Computed values

PET-OMat-S (machine-learned potential) run on HfZr5Ga3N3 [Cm] finished: unit cell volume = 388.5 Å³, number of atoms in the cell = 24
LDA run on YCu [Pm-3m] finished: cell volume = 38.57 Å³, number of formula units Z = 1
GGA-PBEsol run on InAl₂N₃ [Cc] finished: cell volume (24 atoms) = 286.1 Å³, volume per atom = 11.92 Å³
PET-OMat-S (machine-learned potential) run on GaNb4Se8 [F-43m] finished: volume of the unit cell = 1180 Å³, number of formula units Z = 4
GGA-PBEsol run on NaAuBr₂ [R3̄m] finished: unit-cell volume (hexagonal axes) = 292.3 Å³, number of formula units Z = 3
PET-OMat-S (machine-learned potential) run on chalcopyrite CdSnAs₂ finished: conventional cell volume = 473.7 Å³, number of formula units Z = 4
r2SCAN+rVV10 run on Na3LiPu2Te6 [C2/m] finished: unit cell volume = 741.1 Å³, number of formula units Z = 2, volume per atom = 30.88 Å³
r²SCAN run on Co₂NiInC [P4/mmm] finished: volume of the conventional unit cell (5 atoms) = 56.30 Å³, volume per atom = 11.26 Å³